Ba2FeWO6 double perovskite (space group Fm-3m, cubic) was studied in PET-OMat-S (machine-learned potential), where its cell volume V (Z = 4) equals 568.4 Å³.
Within DFT-PBEsol, Nb12Ta3Mo (space group Amm2, orthorhombic) is found to have a cell volume V (32 atoms) of 554.7 Å³ and a volume per atom of 17.33 Å³.
In2Ge2ScGaS6 (space group C2) was studied in DFT-r2SCAN, where its cell volume V equals 525.6 Å³ and its number of atoms in the cell equals 24.
Within DFT-r2SCAN, TaTi2 (space group Fd-3m, cubic) is found to have a cell volume V (Z = 8) of 416.9 Å³.